Simulation summary

Calculations on rhombohedral NaTa(BO3)2 in R-3 with r²SCAN+rVV10 yield a cell volume V (hexagonal axes, 30 atoms) of 321.0 Å³ and a volume per atom of 10.70 Å³.

With r2SCAN, we obtain for orthorhombic ZrRe2B3 in Cmcm a cell volume V (Z = 4) of 262.8 Å³ and a volume per atom of 10.95 Å³.